We ran optB86b-vdW on rhombohedral Ru2CrSi (R-3m, #166) (remark: doubtful: it includes the strain energy of another functional's geometry) and found that its energy of formation is -0.4 eV/atom.
We ran HSE06 on RbKLi2Cd2Te4 (C222) and found that its mean electron mass is 0.18 m_e.
We ran r2SCAN on SrNiPdAs2 (P4/nmm) and found that its states at the Fermi level per eV per atom of its element (Sr 4d) is 0.37, its states at the Fermi level per eV per atom of its element (Ni 3d) is 0.93, its states at the Fermi level per eV per atom of its element (Pd 4d) is 0.28, its states at the Fermi level per eV per atom of its element (As 4s) is 0.046 and its states at the Fermi level per eV per atom of its element (As 4p) is 0.49.
We ran r2SCAN on Ca3PdCu8 (R3m) and found that its energy of formation is -0.1 eV/atom.